DFT results

tantalum mononitride (TaN) in I4₁md
functional: PBEsol, harmonic, at constant volume
PBEsol harmonic phonon heat capacity CV at 298 K: 37.2 J/(mol K)
expt.: TaN (phase not stated): heat capacity = 42.1 J/(mol K) (298 K)

ordered Si₀.₅Ge₀.₅O₂ in I4₁md
functional: PET-OMAD-S (machine-learned potential)
isotropically averaged linear thermal expansion coefficient (TEC) at 300 K: 5.525 ppm/°C
Grüneisen γ(300 K): 1.327
heat capacity at constant pressure (300 K): 48.03 J/(mol K)
S_298.15: 33.96 J/(mol K)